According to harmonic phonons (r2SCAN+rVV10, with PBEsol+U's Born charges), Cr1 Cu1 P2 Se6 (No. 15) has a ratio of the lowest phonon gap's upper edge to its lower (1 if there is no gap) by r2SCAN of 1.24, a zero-point energy by r2SCAN of 34.3 meV per atom, a vibrational entropy at 298 K by r2SCAN of 367 J/(mol K) and a harmonic heat capacity at 298 K by r2SCAN of 228 J/(mol K).
At the r2SCAN, harmonic level, K3BaNb4O12 (Im-3m) shows a ratio of the lowest phonon gap's upper edge to its lower (1 if there is no gap) by r2SCAN of 1, a zero-point energy by r2SCAN of 58.2 meV per atom and a vibrational entropy at 298 K by r2SCAN of 418 J/(mol K).
According to r2SCAN+rVV10, harmonic, Sc2 Se1 Te2 (No. 166) has a ratio of the lowest phonon gap's upper edge to its lower (1 if there is no gap) by r2SCAN of 1.06, a zero-point energy by r2SCAN of 26.7 meV per atom and a vibrational entropy at 298 K by r2SCAN of 187.5 J/(mol K).
At the r2SCAN, harmonic level, Be6 Cu7 (No. 166) shows a ratio of the lowest phonon gap's upper edge to its lower (1 if there is no gap) by r2SCAN of 1.19, a zero-point energy by r2SCAN of 58.4 meV per atom and a vibrational entropy at 298 K by r2SCAN of 285 J/(mol K).
According to r2SCAN, harmonic, Ag2 S2 Se2 Si1 Zn1 (No. 5) (element: Zn) has a ratio of the lowest phonon gap's upper edge to its lower (1 if there is no gap) by r2SCAN of 1.08, a zero-point energy by r2SCAN of 34.2 meV per atom, a vibrational entropy at 298 K by r2SCAN of 293.6 J/(mol K), a mean frequency of Zn's vibrations by r2SCAN of 136 cm⁻¹, a mean force constant of Zn by r2SCAN of 89 N/m and a root-mean-square displacement of Zn along one axis at 0 K by r2SCAN of 0.05099 Å.
When Ge3N4 (phase not stated) is measured, the standard entropy is 167 J/(mol K) (298 K). According to r2SCAN, harmonic, β-Ge3N4 (No. 176) has a ratio of the lowest phonon gap's upper edge to its lower (1 if there is no gap) by r2SCAN of 1.62, a zero-point energy by r2SCAN of 88.5 meV per atom and a vibrational entropy at 298 K by r2SCAN of 105.0 J/(mol K).
Experiment gives Ge1 S2 (orthorhombic, Fdd2) a standard entropy of 87.4 J/(mol K) (298 K). At the r2SCAN+rVV10, harmonic level, Ge1 S2 (No. 186) (element: Ge) shows a ratio of the lowest phonon gap's upper edge to its lower (1 if there is no gap) by r2SCAN of 1, a zero-point energy by r2SCAN of 43.0 meV per atom, a vibrational entropy at 298 K by r2SCAN of 78.9 J/(mol K), a mean frequency of Ge's vibrations by r2SCAN of 178 cm⁻¹, a mean force constant of Ge by r2SCAN of 169 N/m and a root-mean-square displacement of Ge along one axis at 0 K by r2SCAN of 0.0424 Å.
According to r2SCAN+rVV10, harmonic, Cu2 O4 Sr1 (No. 88) has a ratio of the lowest phonon gap's upper edge to its lower (1 if there is no gap) by r2SCAN of 1.15, a zero-point energy by r2SCAN of 67.1 meV per atom and a vibrational entropy at 298 K by r2SCAN of 133.7 J/(mol K).